Simulation summary

Crystal; Space group; System; Method; Remark; Result
SrLaCoFeO6; Cm; -; r²SCAN+U; -; "vibrational entropy S_vib at T = 50 K 13 J/(mol K); vibrational entropy S_vib at T = 100 K 51 J/(mol K); vibrational entropy S_vib at T = 200 K 139 J/(mol K); vibrational entropy S_vib at T = 298 K 214 J/(mol K); vibrational entropy S_vib at T = 600 K 370 J/(mol K); vibrational entropy S_vib at T = 1000 K 493 J/(mol K)"
Nb3PtO8; Cm, monoclinic; -; PBEsol+DMFT; -; Sommerfeld constant 12.52 mJ/(mol K²)
TaNb2Pd; Cmmm, orthorhombic; -; DFT-r2SCAN; -; "ΔE_hull 27 meV/atom; cohesive energy E_c 6.41 eV/atom; electronic density of states at the Fermi level N(E_F) 0.81 per eV per atom; Sommerfeld parameter γ from the bare DOS at E_F 7.64 mJ/(mol K²); D_calc 11.48 g/cm^3; ΔE_f with SOC -0.177 eV/atom"
SiSn; I212121; -; DFT-PBEsol; -; "lowest ω_opt(Γ) (< 0 if imaginary) 54.69 cm⁻¹; average linear thermal expansion coefficient at 300 K 3.594 ×10⁻⁶ K⁻¹; Grüneisen constant γ at 300 K 0.478; Cp (300 K) 44.84 J/(mol K); third-law entropy at 298.15 K 63.74 J/(mol K)"
Pd2Sn in which copper replaces 8 of 16 palladium atoms; -; -; DFT-r2SCAN; it fails the test of stability; "relative formation volume ΔV_f/V_elements -10.60 %; enthalpy of formation -0.2647 eV/atom; energy relative to competing phases 0.1186 eV/atom"
Ni2RhPt9; P4/mmm, tetragonal; -; DFT-r2SCAN; -; "ΔE_hull 11 meV/atom; cohesive energy E_c 5.55 eV/atom; electronic density of states at the Fermi level N(E_F) 1.17 per eV per atom; Sommerfeld parameter γ from the bare DOS at E_F 33.1 mJ/(mol K²); D_calc 18.82 g/cm^3; ΔE_f with SOC -0.060 eV/atom"
HfTiO; P3m1, trigonal; -; PBEsol+DMFT; -; Sommerfeld constant 2.352 mJ/(mol K²)
Sc2PtSn; P21/m; -; r²SCAN+rVV10, harmonic; -; "band-edge frequency ratio f_upper/f_lower of the first phononic bandgap calculated with r2SCAN (1 if no gap exists) 1; zero-point vibrational energy (ZPVE) from the r2SCAN meta-GGA 28.4 meV/atom; vibrational entropy S_vib at 298 K (r2SCAN) 144.4 J/(mol K)"
RuPd3Ge2Si2; P4mm, tetragonal; +1.5% biaxial strain in (001), no Poisson relaxation; PBEsol+DMFT; -; Sommerfeld constant 19.272 mJ/(mol K²)
Sr3CaCu; Pm-3m; -; DFT-r2SCAN; -; "ΔE_hull 81 meV/atom; cohesive energy E_c 2.23 eV/atom; electronic density of states at the Fermi level N(E_F) 0.73 per eV per atom; Sommerfeld parameter γ from the bare DOS at E_F 8.55 mJ/(mol K²); D_calc 2.70 g/cm^3"
YScPdCu; Amm2, orthorhombic; -; DFT-r2SCAN; -; "ΔE_hull 46 meV/atom; cohesive energy E_c 4.58 eV/atom; electronic density of states at the Fermi level N(E_F) 0.62 per eV per atom; Sommerfeld parameter γ from the bare DOS at E_F 5.88 mJ/(mol K²); D_calc 6.27 g/cm^3"
Zr2Ni2GeSi; P4mm, tetragonal; -; PBEsol+DMFT; -; Sommerfeld constant 9.564 mJ/(mol K²)